Computed values

## InGaZnO₄ [P2/m, #10], V_In–Li_Zn complex, modeled as an ordered alloy
hybrid DFT (HSE06) results
remark: Li_Zn–v_In(-4) may not be converged; Li_Zn–v_In can rearrange into a lower defect
net spin moment at charge -4: 0 μ_B

## Co₂Al₃Te₈ [P3̄m1, #164], scheme: MBD-FI, parts: layers
HSE06 without dispersion (on r2SCAN+rVV10's structures) results
HSE06 interlayer binding energy without van der Waals correction: 0.8 meV Å⁻²

## Ba6SnO2 [C2/m]
r2SCAN+rVV10 results
local magnetic moment on Sn: -0.03 μ_B

## Y2NiAu3 [Pmm2]
DFT (r2SCAN) results
remark: elastically unstable
elastic modulus c44: 18.0 GPa
elastic modulus c55: -38.3 GPa
elastic modulus c66: 38.3 GPa

## SrGa2As2O7 [R32], interstitial H, in the growth that favours it most
r2SCAN with HSE06 band edges results
remark: The perfect crystal gains by a distortion that a defect or a carrier set off in another calculation, so it is probably unstable at 0 K, and these numbers are for the undistorted form
formation energy at the VBM for charge state +1: -1.52 eV
formation energy at the VBM for charge state -1: 5.06 eV

## BaCN2 [P3121]
hybrid DFT (HSE06) results
theoretical lowest direct bandgap: 4.34 eV
theoretical band gap with SOC: 4.24 eV

## CdBe₄Te₅ [I4̄m2, #119], hole carriers
HSE06 + SOC results
thermopower at 900 K for a doping level of 1e+18 cm⁻³: 611 μV K⁻¹
thermopower at 900 K for a doping level of 1e+19 cm⁻³: 414 μV K⁻¹
thermopower at 900 K for a doping level of 1e+20 cm⁻³: 230 μV K⁻¹
thermopower at 900 K for a doping level of 1e+21 cm⁻³: 90 μV K⁻¹

## Hf2N2S [Immm], S on N's site
hybrid DFT (HSE06) results
(3-/2-) level relative to the valence band maximum: 3.15 eV
(3-/2-) level's depth below the conduction band minimum: 0.06 eV

## BiTi2TaO8 [C2/m]
DFT (r2SCAN) results
B: 74.2 GPa

## KZnCoH₆ [P312, #149], under 10 GPa pressure
DFT (r2SCAN) results
volume per atom: 8.9 Å3/atom

## LaSc₄ [I4/m, #87]
DFT (r2SCAN) results
formation energy: 0.12 eV atom⁻¹

## double perovskite Sr₂CaTeO₆, electron carriers
r2SCAN + SOC results
max. power factor/τ (Seebeck magnitude ≥ 100 μV/K, T = 300 K): 2.9 ×10¹⁰ W/(m K² s)
max. power factor/τ (Seebeck magnitude ≥ 100 μV/K, T = 600 K): 8.1 ×10¹⁰ W/(m K² s)

## WNi₂Si₃ [Pmc2₁, #26], biaxial ε∥ = +1.5%, (100) plane
DFT (PBEsol) results
density of states N(E) averaged over approximately EF ± 0.4 eV: 0.271 states/eV per atom
strain energy: 4.733 meV atom⁻¹
average of the two in-plane principal stresses (tension taken as positive): 3.828 GPa

## cubic perovskite BaSnO₃
AM05 results
remark: doubtful
mean high-frequency relative permittivity: 4.837
long-wavelength refractive index n∞ averaged over polarisation directions: 2.199
experimental value: electronic permittivity 3.39 (cubic perovskite, single crystal, melt-grown, ellipsometry), refractive index 1.94 (cubic perovskite, single crystal, at 1000 nm)

## ScCuSSe [C2/m, #12], (100) surface plane, d_slab = 12.4 Å
DFT-LDA results
remark: doubtful: it includes the strain energy of another functional's geometry
specific surface energy: 0.47 J/m²

## Zr₂Fe₃Ir [R3̄m, #166]
DFT (r2SCAN) results
optical reflectivity R at 450 nm: 52 %
optical reflectivity R at 550 nm: 56 %
optical reflectivity R at 633 nm: 61 %
optical reflectivity R at 650 nm: 62 %